DFT results

Cu2ZnGeTe2S2 in P1 by r²SCAN => volume of the conventional unit cell (8 atoms) 180.2 Å³
CaCdVO4 in Cm by revPBE0 => volume of the conventional unit cell (14 atoms) 193.4 Å³